Calculated properties

Crystal & Space group & Theory & Average E_f of a set of vacancies after RPA correction [eV] \\
\hline
Ti2TaSi2 & P4/mbm & r2SCAN with the RPA's correction & 2.94 \\